Simulation summary

With r²SCAN, we obtain for Sc₂MgAg₂Au₂In (space group P4̄m2, No. 115) a field gradient Vzz (In) of 2.12 ×10²¹ V/m², a field gradient's asymmetry (In) of 0.00, a quadrupole coupling size (In) of 39.5 MHz and a highest NQR line (In) of 6.58 MHz.
With r2SCAN+rVV10, we obtain for LaSbTe (space group P4/nmm, No. 129) a field gradient Vzz (La) of 2.60 ×10²¹ V/m², a field gradient's asymmetry (La) of 0.00, a quadrupole coupling size (La) of 12.9 MHz, a highest NQR line (La) of 2.77 MHz, a field gradient Vzz (Sb) of -47.0 ×10²¹ V/m² and a field gradient's asymmetry (Sb) of 0.00.
Calculations on CoNiSi (space group Pnma, No. 62) with r²SCAN yield a field gradient Vzz (Co) of 2.99 ×10²¹ V/m², a field gradient's asymmetry (Co) of 0.83, a quadrupole coupling size (Co) of 30.4 MHz, a highest NQR line (Co) of 6.02 MHz, a field gradient Vzz (Ni) of -1.29 ×10²¹ V/m² and a field gradient's asymmetry (Ni) of 0.85.
Calculations on germanium(II) sulfide (space group Imm2, No. 44) with r2SCAN+rVV10 yield a field gradient Vzz (Ge) of -9.42 ×10²¹ V/m², a field gradient's asymmetry (Ge) of 0.09, a quadrupole coupling size (Ge) of 44.7 MHz, a highest NQR line (Ge) of 7.44 MHz, a field gradient Vzz (S) of -6.54 ×10²¹ V/m² and a field gradient's asymmetry (S) of 0.20.
With r²SCAN, we obtain for BaMgPdGa (space group R3m, No. 160) a field gradient Vzz (Ba) of -9.58 ×10²¹ V/m², a field gradient's asymmetry (Ba) of 0.00, a quadrupole coupling size (Ba) of 54.7 MHz, a highest NQR line (Ba) of 27.3 MHz, a field gradient Vzz (Mg) of 2.94 ×10²¹ V/m² and a field gradient's asymmetry (Mg) of 0.00.
Calculations on Ti₆IrSn (space group Pm3̄, No. 200) with r²SCAN yield a field gradient Vzz (Ti) of -4.31 ×10²¹ V/m², a field gradient's asymmetry (Ti) of 0.38, a quadrupole coupling size (Ti) of 25.8 MHz, a highest NQR line (Ti) of 5.44 MHz, a field gradient Vzz (Sn) of 0.06 ×10²¹ V/m² and a field gradient's asymmetry (Sn) of 0.00.
Calculations on LaGaAl (space group P6̄m2, No. 187) with r²SCAN yield a field gradient Vzz (La) of 3.11 ×10²¹ V/m², a field gradient's asymmetry (La) of 0.00, a quadrupole coupling size (La) of 15.5 MHz, a highest NQR line (La) of 3.32 MHz, a field gradient Vzz (Ga) of 1.52 ×10²¹ V/m² and a field gradient's asymmetry (Ga) of 0.00.
Calculations on Rb₂Na₃InI₆ (space group C2/m, No. 12) with r2SCAN+rVV10 yield a field gradient Vzz (Rb) of -1.92 ×10²¹ V/m², a field gradient's asymmetry (Rb) of 0.15, a quadrupole coupling size (Rb) of 6.20 MHz, a highest NQR line (Rb) of 3.11 MHz, a field gradient Vzz (In) of -1.21 ×10²¹ V/m² and a field gradient's asymmetry (In) of 0.19.
Calculations on NiPtAu₂ (space group P4mm, No. 99) with r²SCAN yield a field gradient Vzz (Ni) of 4.18 ×10²¹ V/m², a field gradient's asymmetry (Ni) of 0.00, a quadrupole coupling size (Ni) of 16.4 MHz and a highest NQR line (Ni) of 8.18 MHz.
Calculations on Y₂HfIr₄Ga₃ (space group P4̄m2, No. 115) with r²SCAN yield a field gradient Vzz (Y) of 0.84 ×10²¹ V/m² and a field gradient's asymmetry (Hf) of 0.00.
Calculations on Mg₂In₉Sn (space group P4/mmm, No. 123) with r²SCAN yield a field gradient Vzz (Mg) of 0.08 ×10²¹ V/m², a field gradient's asymmetry (Mg) of 0.00, a quadrupole coupling size (Mg) of 0.401 MHz, a highest NQR line (Mg) of 0.120 MHz, a field gradient Vzz (Sn) of 4.48 ×10²¹ V/m² and a field gradient's asymmetry (Sn) of 0.00.
Calculations on ThIrBC (space group P4/nmm, No. 129) with r²SCAN yield a field gradient Vzz (Th) of -13.0 ×10²¹ V/m², a field gradient's asymmetry (Th) of 0.00, a quadrupole coupling size (Th) of 977 MHz, a highest NQR line (Th) of 293 MHz, a field gradient Vzz (B) of -1.31 ×10²¹ V/m² and a field gradient's asymmetry (B) of 0.00.
With r²SCAN, we obtain for La₃Cu₂Ga (space group Cmmm, No. 65) a field gradient Vzz (Cu) of -0.93 ×10²¹ V/m², a field gradient's asymmetry (Cu) of 0.72, a quadrupole coupling size (Cu) of 4.96 MHz, a highest NQR line (Cu) of 2.69 MHz, a field gradient Vzz (Ga) of 1.47 ×10²¹ V/m² and a field gradient's asymmetry (Ga) of 0.81.
With r²SCAN, we obtain for Li3Ca2IrO6 (space group C2/m) a field gradient Vzz (Ca) of 1.89 ×10²¹ V/m², a field gradient's asymmetry (Ca) of 0.61, a quadrupole coupling size (Ca) of 1.87 MHz and a highest NQR line (Ca) of 0.384 MHz.
Calculations on BaCdAsF (space group P4/nmm, No. 129) with r²SCAN yield a field gradient Vzz (As) of 2.10 ×10²¹ V/m², a field gradient's asymmetry (As) of 0.00, a quadrupole coupling size (As) of 15.8 MHz, a highest NQR line (As) of 7.88 MHz, a field gradient Vzz (F) of 0.056 ×10²¹ V/m² and a field gradient's asymmetry (F) of 0.00.
With r²SCAN, we obtain for CaAgAs (space group P6₃mc, No. 186) a field gradient Vzz (Ca) of 0.36 ×10²¹ V/m², a field gradient's asymmetry (Ca) of 0.00, a quadrupole coupling size (Ca) of 0.351 MHz, a highest NQR line (Ca) of 0.075 MHz, a field gradient Vzz (Ag) of 14.8 ×10²¹ V/m² and a field gradient's asymmetry (Ag) of 0.00.
Calculations on KLiAgCl₃ (space group P2₁/m, No. 11) with r2SCAN+rVV10 yield a field gradient Vzz (K) of 0.29 ×10²¹ V/m², a field gradient's asymmetry (K) of 0.64, a quadrupole coupling size (K) of 0.428 MHz, a highest NQR line (K) of 0.228 MHz, a field gradient Vzz (Li) of 0.037 ×10²¹ V/m² and a field gradient's asymmetry (Li) of 0.27.
Calculations on Y₃RhPt₂In₃ (space group P6̄2m, No. 189) with r²SCAN yield a field gradient Vzz (Y) of 2.18 ×10²¹ V/m², a field gradient's asymmetry (Y) of 0.13, a field gradient Vzz (Rh) of 5.44 ×10²¹ V/m², a field gradient's asymmetry (Rh) of 0.00, a field gradient Vzz (In) of -1.35 ×10²¹ V/m² and a field gradient's asymmetry (In) of 0.34.
Calculations on YRu3Si2 (space group P6/mmm) with r²SCAN yield a field gradient Vzz (Y) of 2.21 ×10²¹ V/m², a field gradient's asymmetry (Y) of 0.00, a field gradient Vzz (Ru) of 3.18 ×10²¹ V/m², a field gradient's asymmetry (Ru) of 0.38, a quadrupole coupling size (Ru) of 35.3 MHz and a highest NQR line (Ru) of 10.3 MHz.
With r²SCAN, we obtain for TiNbZn (space group Fmm2, No. 42) a field gradient Vzz (Ti) of 1.19 ×10²¹ V/m², a field gradient's asymmetry (Ti) of 0.16, a quadrupole coupling size (Ti) of 7.09 MHz, a highest NQR line (Ti) of 1.52 MHz, a field gradient Vzz (Nb) of 2.72 ×10²¹ V/m² and a field gradient's asymmetry (Nb) of 0.71.
With r²SCAN, we obtain for Sc₂Cu₃Al (space group P6₃/mmc, No. 194) a field gradient Vzz (Sc) of 0.23 ×10²¹ V/m², a field gradient's asymmetry (Sc) of 0.00, a quadrupole coupling size (Sc) of 1.24 MHz, a highest NQR line (Sc) of 0.266 MHz, a field gradient Vzz (Cu) of -1.31 ×10²¹ V/m² and a field gradient's asymmetry (Cu) of 0.87.
Calculations on K₃AgPu₂Se₆ (space group C2/m, No. 12) with r2SCAN+rVV10 yield a field gradient Vzz (Ag) of 1.94 ×10²¹ V/m² and a field gradient's asymmetry (Ag) of 0.16.
With r²SCAN, we obtain for Ti5Sn (space group P-62m) a field gradient Vzz (Sn) of -2.26 ×10²¹ V/m² and a field gradient's asymmetry (Sn) of 0.00.
Calculations on CaVP₂O₇ (space group P1̄, No. 2) with r2SCAN+U yield a field gradient Vzz (Ca) of 3.31 ×10²¹ V/m², a field gradient's asymmetry (Ca) of 0.44, a quadrupole coupling size (Ca) of 3.27 MHz, a highest NQR line (Ca) of 0.686 MHz, a field gradient Vzz (V) of -0.96 ×10²¹ V/m² and a field gradient's asymmetry (V) of 0.43.
With r2SCAN+rVV10, we obtain for Na₂SrThS₄ (space group P2/m, No. 10) a field gradient Vzz (Sr) of 3.27 ×10²¹ V/m², a field gradient's asymmetry (Sr) of 0.37, a quadrupole coupling size (Sr) of 24.1 MHz, a highest NQR line (Sr) of 3.97 MHz, a field gradient Vzz (Th) of 18.3 ×10²¹ V/m² and a field gradient's asymmetry (Th) of 0.91.
With r2SCAN+rVV10, we obtain for Rb₃Dy₃TeS₈ (space group R3̄m, No. 166) a field gradient Vzz (Rb) of -6.80 ×10²¹ V/m², a field gradient's asymmetry (Rb) of 0.35, a quadrupole coupling size (Rb) of 21.9 MHz, a highest NQR line (Rb) of 11.2 MHz, a field gradient Vzz (Te) of -4.91 ×10²¹ V/m² and a field gradient's asymmetry (Te) of 0.00.
With r2SCAN+rVV10, we obtain for Dy₄Sb₃ (space group I4̄3d, No. 220) a field gradient Vzz (Sb) of 8.15 ×10²¹ V/m², a field gradient's asymmetry (Sb) of 0.00, a quadrupole coupling size (Sb) of 107 MHz and a highest NQR line (Sb) of 32.1 MHz.
With r²SCAN, we obtain for Ca₃Ru₄Ga₄ (space group I4̄3m, No. 217) a field gradient Vzz (Ca) of -4.84 ×10²¹ V/m², a field gradient's asymmetry (Ca) of 0.00, a quadrupole coupling size (Ca) of 4.78 MHz, a highest NQR line (Ca) of 1.02 MHz, a field gradient Vzz (Ru) of -6.77 ×10²¹ V/m² and a field gradient's asymmetry (Ru) of 0.00.
With r²SCAN, we obtain for KIF4 (space group I4/mcm) a field gradient Vzz (K) of 1.39 ×10²¹ V/m², a field gradient's asymmetry (K) of 0.00, a quadrupole coupling size (K) of 2.03 MHz, a highest NQR line (K) of 1.01 MHz, a field gradient Vzz (I) of -229 ×10²¹ V/m² and a field gradient's asymmetry (I) of 0.00.
With r2SCAN+U, we obtain for Zn2CoWO6 (space group R3) a field gradient Vzz (Co) of 9.59 ×10²¹ V/m², a field gradient's asymmetry (Co) of 0.00, a quadrupole coupling size (Co) of 97.4 MHz, a highest NQR line (Co) of 20.9 MHz, a field gradient Vzz (W) of 0.086 ×10²¹ V/m² and a field gradient's asymmetry (W) of 0.00.
Calculations on TlHfTaO₆ (space group P4₂nm, No. 102) with r²SCAN yield a field gradient Vzz (Tl) of 12.2 ×10²¹ V/m², a field gradient's asymmetry (Tl) of 0.55, a field gradient Vzz (Hf) of 12.4 ×10²¹ V/m², a field gradient's asymmetry (Hf) of 0.11, a quadrupole coupling size (Hf) of 1011 MHz and a highest NQR line (Hf) of 216 MHz.
With r²SCAN, we obtain for CsC2O2 (space group C2/m) a field gradient Vzz (O) of -12.9 ×10²¹ V/m², a field gradient's asymmetry (O) of 0.53, a quadrupole coupling size (O) of 8.01 MHz and a highest NQR line (O) of 2.29 MHz.